compound  symmetry  functional  remark  result
SiTi₂  I4/mcm, no. 140  r2SCAN meta-GGA  -  unit cell volume (Z = 4) 185.4 Å³
GaGeMn  P4/nmm, no. 129  HISS  doubtful  unit cell volume 106.8 Å³; number of formula units Z 2
Cr₄La₃O₁₆Y  P1, no. 1  r2SCAN+U  -  unit cell volume 320.6 Å³; number of formula units Z 1
Ga₂Sb₂Sr  P6₃/mmc, no. 194  r2SCAN+rVV10  -  unit cell volume (Z = 2) 290.9 Å³
Br₆GaIn  C2, no. 5  rVV10  -  unit cell volume (16 atoms) 479.8 Å³
Mo₂O₂₆W₄Y₅  P1̄, no. 2  r2SCAN+U  -  unit cell volume (74 atoms) 1069 Å³
Mn2GeS4  I-42m  PET-OMat-S (machine-learned potential)  doubtful: it relaxed to a cell whose proportions differ from the given one's by over 8%  unit cell volume 330.4 Å³; number of formula units Z 2
Zn2Ru5Te12  Pmn21  r2SCAN+rVV10  -  unit cell volume (76 atoms) 1810 Å³